{"formula": "ordered Si0.5Ge0.5O2", "sg": "P6_3", "xc": "PBE", "unit cell volume [Å³]": 205.5, "number of atoms in the cell": 12, "volume per atom [Å³]": 17.13}
{"formula": "C14H4Te12", "sg": "P-1", "xc": "r²SCAN+rVV10", "unit cell volume (Z = 1) [Å³]": 622.4, "volume per atom [Å³]": 20.75}
{"formula": "NaGeS2", "sg": "P-1", "xc": "r²SCAN", "unit cell volume (Z = 6) [Å³]": 591.1}
{"formula": "perovskite LaVO3", "sg": "Pnma", "xc": "r²SCAN", "unit cell volume (20 atoms) [Å³]": 240.6, "volume per atom [Å³]": 12.03}
{"formula": "LiNb2O4", "sg": "Pnnm", "xc": "r²SCAN", "unit cell volume (Z = 2) [Å³]": 156.7}
{"formula": "ZrNb2N3", "sg": "P4/nmm", "xc": "PET-OMat-S (machine-learned potential)", "unit cell volume (12 atoms) [Å³]": 137.5, "volume per atom [Å³]": 11.46}
{"formula": "Ta2CN", "sg": "P-3m1", "xc": "SevenNet-l3i5 (machine-learned potential)", "unit cell volume (8 atoms) [Å³]": 90.46, "volume per atom [Å³]": 11.31}
{"formula": "SrCaCdAsSb", "sg": "Cmc21", "xc": "PET-OMat-S (machine-learned potential)", "unit cell volume (Z = 4) [Å³]": 599.1}
{"formula": "Na3ScBr6", "sg": "P-31c", "xc": "PBEsol", "unit cell volume [Å³]": 593.0, "number of atoms in the cell": 20}
{"formula": "TaRhTe4", "sg": "Pmn2_1", "xc": "r²SCAN+D4", "unit cell volume (24 atoms) [Å³]": 644.4}
{"formula": "BaPbZr2O6", "sg": "Pmm2", "xc": "LDA", "unit cell volume [Å³]": 141.9, "number of atoms in the cell": 10}
{"formula": "Hg2Ta2O7", "sg": "Fd-3m", "xc": "r²SCAN+rVV10", "unit cell volume [Å³]": 1141, "number of atoms in the cell": 88, "volume per atom [Å³]": 12.97}
{"formula": "ZrCu4Ga", "sg": "F-43m", "xc": "r²SCAN-L", "unit cell volume (Z = 4) [Å³]": 335.4, "volume per atom [Å³]": 13.98}
{"formula": "IrSBr5", "sg": "P-1", "xc": "r²SCAN+rVV10", "unit cell volume (14 atoms) [Å³]": 408.9}
{"formula": "Ta3Mo7", "sg": "C2/m", "xc": "r²SCAN", "unit cell volume (20 atoms) [Å³]": 324.8}
{"formula": "PtPdTe3Se", "sg": "P3m1", "xc": "rVV10", "unit cell volume (Z = 1) [Å³]": 150.0, "volume per atom [Å³]": 24.99}